Simulation summary

Within r2SCAN, Cu₂In₂SiS₆ (space group Cc, no. 9) is found to have an rms vibrational amplitude of Cu in the a direction at 298 K of 0.150 Å, a b-axis RMS displacement of Cu at 298 K of 0.146 Å, an rms displacement of Cu along c at 298 K of 0.152 Å, an rms vibrational amplitude of In in the a direction at 298 K of 0.103 Å, a b-axis RMS displacement of In at 298 K of 0.123 Å and an rms displacement of In along c at 298 K of 0.100 Å.
Ca₂YNbO₆ (space group P2₁/c, no. 14) was studied in r2SCAN, where its rms vibrational amplitude of Nb in the a direction at 298 K equals 0.060 Å, its b-axis RMS displacement of Nb at 298 K equals 0.058 Å, its rms displacement of Nb along c at 298 K equals 0.059 Å, its rms vibrational amplitude of O in the a direction at 298 K equals 0.088 Å, its b-axis RMS displacement of O at 298 K equals 0.087 Å and its rms displacement of O along c at 298 K equals 0.091 Å.
Within r2SCAN, CaAg₂S₂ (space group P3̄m1, no. 164) is found to have an rms displacement of Ag along c at 298 K of 0.148 Å, a square root of the mean-square displacement (MSD) of Ag along an axis normal to c at 298 K of 0.148 Å, an rms displacement of Ca along c at 298 K of 0.105 Å, a square root of the mean-square displacement (MSD) of Ca along an axis normal to c at 298 K of 0.100 Å, an rms displacement of S along c at 298 K of 0.097 Å and a square root of the mean-square displacement (MSD) of S along an axis normal to c at 298 K of 0.098 Å.
Within r²SCAN+rVV10, Rb₃InS₃ (space group C2/m, no. 12) is found to have an rms vibrational amplitude of Rb in the a direction at 298 K of 0.162 Å, a b-axis RMS displacement of Rb at 298 K of 0.196 Å, an rms displacement of Rb along c at 298 K of 0.163 Å, an rms vibrational amplitude of In in the a direction at 298 K of 0.123 Å, a b-axis RMS displacement of In at 298 K of 0.140 Å and an rms displacement of In along c at 298 K of 0.135 Å.
Within r²SCAN+U, Rb2Ni(SO4)2·6H2O (space group P21/c) is found to have an rms vibrational amplitude of H in the a direction at 298 K of 0.184 Å, a b-axis RMS displacement of H at 298 K of 0.186 Å, an rms displacement of H along c at 298 K of 0.180 Å, an rms vibrational amplitude of S in the a direction at 298 K of 0.133 Å, a b-axis RMS displacement of S at 298 K of 0.127 Å and an rms displacement of S along c at 298 K of 0.121 Å.
Sr₂CuF₆ (space group Cmce, no. 64) was studied in r2SCAN, where its rms vibrational amplitude of F in the a direction at 298 K equals 0.137 Å, its b-axis RMS displacement of F at 298 K equals 0.128 Å and its rms displacement of F along c at 298 K equals 0.129 Å.
Be₂(AsO₄)(OH)·2H₂O (space group P2₁/c, no. 14) was studied in r²SCAN+rVV10, where its rms vibrational amplitude of As in the a direction at 298 K equals 0.093 Å, its b-axis RMS displacement of As at 298 K equals 0.085 Å, its rms displacement of As along c at 298 K equals 0.087 Å, its rms vibrational amplitude of O in the a direction at 298 K equals 0.123 Å, its b-axis RMS displacement of O at 298 K equals 0.119 Å and its rms displacement of O along c at 298 K equals 0.127 Å.
Ba₃ZnO₄ (space group R3̄c, no. 167) was studied in r2SCAN, where its rms displacement of Ba along c at 298 K equals 0.095 Å, its square root of the mean-square displacement (MSD) of Ba along an axis normal to c at 298 K equals 0.093 Å, its rms displacement of Zn along c at 298 K equals 0.107 Å, its square root of the mean-square displacement (MSD) of Zn along an axis normal to c at 298 K equals 0.087 Å, its rms displacement of O along c at 298 K equals 0.130 Å and its square root of the mean-square displacement (MSD) of O along an axis normal to c at 298 K equals 0.102 Å.
Within r²SCAN+U, LiCeO2 (space group P21/c) is found to have an rms vibrational amplitude of Li in the a direction at 298 K of 0.100 Å, a b-axis RMS displacement of Li at 298 K of 0.093 Å, an rms displacement of Li along c at 298 K of 0.151 Å, an rms vibrational amplitude of Ce in the a direction at 298 K of 0.069 Å, a b-axis RMS displacement of Ce at 298 K of 0.068 Å and an rms displacement of Ce along c at 298 K of 0.072 Å.
Within r2SCAN, Ca₄Hf₄O₁₁ (space group Pm, no. 6) is found to have an rms vibrational amplitude of Ca in the a direction at 298 K of 0.088 Å, a b-axis RMS displacement of Ca at 298 K of 0.095 Å, an rms displacement of Ca along c at 298 K of 0.085 Å, an rms vibrational amplitude of Hf in the a direction at 298 K of 0.057 Å, a b-axis RMS displacement of Hf at 298 K of 0.062 Å and an rms displacement of Hf along c at 298 K of 0.056 Å.
Within r2SCAN, AgTaS3 (space group Cmcm) is found to have an rms vibrational amplitude of Ag in the a direction at 298 K of 0.250 Å, a b-axis RMS displacement of Ag at 298 K of 0.152 Å, an rms displacement of Ag along c at 298 K of 0.150 Å, an rms vibrational amplitude of Ta in the a direction at 298 K of 0.065 Å, a b-axis RMS displacement of Ta at 298 K of 0.074 Å and an rms displacement of Ta along c at 298 K of 0.058 Å.
Within r²SCAN+U, Ba4CaMn2MoO12 (space group R3m) is found to have an rms displacement of Mo along c at 298 K of 0.065 Å, a square root of the mean-square displacement (MSD) of Mo along an axis normal to c at 298 K of 0.075 Å, an rms displacement of O along c at 298 K of 0.104 Å and a square root of the mean-square displacement (MSD) of O along an axis normal to c at 298 K of 0.108 Å.
Cu₂MnInS₄ (space group I4̄2m, no. 121) was studied in r2SCAN, where its rms displacement of Cu along c at 298 K equals 0.126 Å, its square root of the mean-square displacement (MSD) of Cu along an axis normal to c at 298 K equals 0.119 Å, its rms displacement of Mn along c at 298 K equals 0.108 Å, its square root of the mean-square displacement (MSD) of Mn along an axis normal to c at 298 K equals 0.108 Å, its rms displacement of In along c at 298 K equals 0.109 Å and its square root of the mean-square displacement (MSD) of In along an axis normal to c at 298 K equals 0.108 Å.
HgIn (space group R-3m) was studied in r2SCAN, where its rms displacement of Hg along c at 298 K equals 0.180 Å, its square root of the mean-square displacement (MSD) of Hg along an axis normal to c at 298 K equals 0.222 Å, its rms displacement of In along c at 298 K equals 0.183 Å and its square root of the mean-square displacement (MSD) of In along an axis normal to c at 298 K equals 0.232 Å.
Within r2SCAN, BaY₂PdO₅ (space group P4/mbm, no. 127) is found to have an rms displacement of O along c at 298 K of 0.086 Å and a square root of the mean-square displacement (MSD) of O along an axis normal to c at 298 K of 0.093 Å.
Ge₂V₂O₇ (space group C2/c, no. 15) was studied in r²SCAN+U, where its rms vibrational amplitude of O in the a direction at 298 K equals 0.106 Å, its b-axis RMS displacement of O at 298 K equals 0.097 Å and its rms displacement of O along c at 298 K equals 0.115 Å.
Within r2SCAN, Nd2MoO4(SeO3)2 (space group P-1) is found to have an rms vibrational amplitude of Se in the a direction at 298 K of 0.075 Å, a b-axis RMS displacement of Se at 298 K of 0.080 Å, an rms displacement of Se along c at 298 K of 0.080 Å, an rms vibrational amplitude of O in the a direction at 298 K of 0.104 Å, a b-axis RMS displacement of O at 298 K of 0.103 Å and an rms displacement of O along c at 298 K of 0.106 Å.
Sr₂AuF₆ (space group Cmce, no. 64) was studied in r2SCAN, where its rms vibrational amplitude of Sr in the a direction at 298 K equals 0.091 Å, its b-axis RMS displacement of Sr at 298 K equals 0.087 Å, its rms displacement of Sr along c at 298 K equals 0.087 Å, its rms vibrational amplitude of Au in the a direction at 298 K equals 0.079 Å, its b-axis RMS displacement of Au at 298 K equals 0.097 Å and its rms displacement of Au along c at 298 K equals 0.097 Å.
LiGaCl4 (space group P21/c) was studied in r2SCAN, where its rms vibrational amplitude of Li in the a direction at 298 K equals 0.197 Å, its b-axis RMS displacement of Li at 298 K equals 0.246 Å, its rms displacement of Li along c at 298 K equals 0.220 Å, its rms vibrational amplitude of Ga in the a direction at 298 K equals 0.141 Å, its b-axis RMS displacement of Ga at 298 K equals 0.184 Å and its rms displacement of Ga along c at 298 K equals 0.156 Å.
Sm₂NiMnO₆ (space group P2₁/c, no. 14) was studied in r²SCAN+U, where its rms vibrational amplitude of Sm in the a direction at 298 K equals 0.067 Å, its b-axis RMS displacement of Sm at 298 K equals 0.065 Å, its rms displacement of Sm along c at 298 K equals 0.065 Å, its rms vibrational amplitude of Ni in the a direction at 298 K equals 0.061 Å, its b-axis RMS displacement of Ni at 298 K equals 0.061 Å and its rms displacement of Ni along c at 298 K equals 0.059 Å.
NbF4 (space group I4/mmm) was studied in r²SCAN+rVV10, where its rms displacement of Nb along c at 298 K equals 0.104 Å, its square root of the mean-square displacement (MSD) of Nb along an axis normal to c at 298 K equals 0.073 Å, its rms displacement of F along c at 298 K equals 0.129 Å and its square root of the mean-square displacement (MSD) of F along an axis normal to c at 298 K equals 0.134 Å.
Within r2SCAN, Ba₄GaTaO₈ (space group Cmmm, no. 65) is found to have an rms vibrational amplitude of Ba in the a direction at 298 K of 0.083 Å, a b-axis RMS displacement of Ba at 298 K of 0.073 Å, an rms displacement of Ba along c at 298 K of 0.083 Å, an rms vibrational amplitude of Ga in the a direction at 298 K of 0.075 Å, a b-axis RMS displacement of Ga at 298 K of 0.066 Å and an rms displacement of Ga along c at 298 K of 0.074 Å.
Within r2SCAN, Ba₃Sc₂WO₉ (space group P3̄m1, no. 164) is found to have an rms displacement of O along c at 298 K of 0.088 Å and a square root of the mean-square displacement (MSD) of O along an axis normal to c at 298 K of 0.087 Å.
Within r2SCAN, TaBe₃ (space group R3̄m, no. 166) is found to have an rms displacement of Ta along c at 298 K of 0.051 Å, a square root of the mean-square displacement (MSD) of Ta along an axis normal to c at 298 K of 0.048 Å, an rms displacement of Be along c at 298 K of 0.070 Å and a square root of the mean-square displacement (MSD) of Be along an axis normal to c at 298 K of 0.074 Å.